Simulation summary

Within r2SCAN with spin–orbit coupling, holes in BaTl$_{2}$ in P6$_{3}$/mmc, no. 194 (remark: The undoped crystal's own electrons and holes change the coefficient by 10 μV/K or more up to 10²⁰ per cm³ at 300 K, up to 10²⁰ at 600 K and up to 10²¹ at 900 K, and the second set's often at heavier doping and lower temperature too. Those values, of which some even have their sign reversed, hang on the overlap, and on giving electrons and holes the same relaxation time. r2SCAN can close a real gap. HSE06 gives these bands no gap) is found to have a thermopower at room temperature for a doping level of 1e+18 cm⁻³ of -7 μV K⁻¹, a thermopower at room temperature for a doping level of 1e+19 cm⁻³ of -5 μV K⁻¹ and a thermopower at room temperature for a doping level of 1e+21 cm⁻³ of 11 μV K⁻¹.